Calculated properties

Sr2ScGaO5 (Ima2), self-trapped hole by r²SCAN → self-trapping energy EST 0.45 eV, level energy relative to the VBM (E − E_VBM) 1.59 eV, strain energy of the distorted lattice 1.14 eV
Sc8SnSb5 (#82) by r²SCAN → second-order elastic constant C11 136 GPa, second-order elastic constant C12 47.2 GPa, second-order elastic constant C13 45.8 GPa, second-order elastic constant C33 135 GPa, second-order elastic constant C44 35.2 GPa, second-order elastic constant C66 34.6 GPa